DFT results

| Formula | Symmetry | System | Method | Remark | Result | observed |
|---|---|---|---|---|---|---|
| O5Pr2S2Zr2 | I4/mmm | -1.5% biaxial strain in the (001) plane | PET-OMat-S (machine-learned potential) | - | volume per atom 18 Å^3/atom | - |
| CaPt4Y3 | Pm | - | DFT-r2SCAN | - | Bader volume averaged over Ca sites 13.2 Å^3; Bader volume averaged over Y sites 15.3 Å^3; Bader volume averaged over Pt sites 29.7 Å^3 | - |
| Ba3Li2O6Ta | P-3m1 | - | DFT-r2SCAN | - | worst-axis ρ_0λ 313 ×10⁻¹⁶ Ω m²; spin polarisation of the current 39 % | - |
| BiPd6Sr2 | C2/m | - | DFT-r2SCAN | - | real part ε_1 of the complex permittivity for 633 nm light -5.0; ε_2 at 633 nm 14 | - |
| AlNaZn | Imma | pair: Al Zn | a learned potential, in random cells that it relaxed and DFT didn't | - | chemical ordering energy from an ML potential on its own optimized structures, without DFT reoptimization 1 meV atom⁻¹ | - |
| As2O4Zn | P4_2/mbc | at 600 K | DFT-r2SCAN | - | frequency at 50% cumulative lattice thermal conductivity for 100 nm grains 57 cm^-1; frequency at 90% cumulative lattice thermal conductivity for 100 nm grains 456 cm^-1 | - |
| Y5Ag | P4/mmm | - | DFT-r2SCAN | - | worst-axis ρ_0λ 70.4 ×10⁻¹⁶ Ω m²; spin polarisation of the current -13 % | - |
| Mg2Pd2Sr | I4/mmm | - | DFT-r2SCAN | - | formation energy from the elements -0.5 eV/atom | - |
| BBiS4Sn | P2_1 | - | r2SCAN+rVV10 shifted to the HSE06 gap | - | calculated onset–gap separation (E_onset − E_gap) 0.49 eV; optical absorption edge at 10 μm⁻¹ (direct transitions only) 2.91 eV; linear absorption coefficient (direct transitions, 589 nm) 0.00 per μm; maximum theoretical PV efficiency for a 0.5-micrometer-thick absorber (direct absorption only) 10.3 % | - |
| hexagonal InN(11-20) on a cubic NaBr(100) substrate | - | - | r2SCAN+rVV10 | - | interface separation energy 0.989 J/m^2; shortest film–substrate distance 2.36 Å; dipole-induced potential shift at the interface 0.935 eV | - |
| ordered In0.25Ga0.75Sb | R3m | - | DFT-PBEsol | - | formation energy from the elements -0.1 eV/atom | - |
| RbY5Se8 | C2/m | - | r2SCAN+rVV10 | - | Bader volume averaged over Rb sites 33.1 Å^3; Bader volume averaged over Y sites 15.3 Å^3; Bader volume averaged over Se sites 38.6 Å^3 | - |
| Cs2KO5Pu | Immm | - | r2SCAN+U | - | calculated lowest direct bandgap 2.00 eV; calculated E_g (with SOC) 1.40 eV | - |
| Hg0.867Ge0.133Te | F-43m | random-alloy phase | DFT-HSE06 | The cell didn't keep the structure that is given, since its atoms lie 0.42 Å (rms) from their sites and it was strained by 5%, so its values are those of a distorted form | calculated energy gap 0.5 eV | - |
| ClTl | Cmcm | - | r2SCAN+rVV10 | - | shear modulus 8.3 GPa; Young modulus 22.4 GPa; Poisson's ratio 0.35; D_calc 6.78 g/cc; bulk modulus under hydrostatic loading 23.8 GPa; universal anisotropy factor A_U 3.6 | ClTl (Pm-3m): shear modulus 9.2 GPa, Young's modulus 24 GPa, Poisson's ratio 0.33, density 7004 kg/m³ (303 K), bulk modulus 24 GPa (adiabatic) |
| fresnoite-type K2O8V3 | - | - | DFT-HSE06 | - | magnetization M 0.1 μB per atom | - |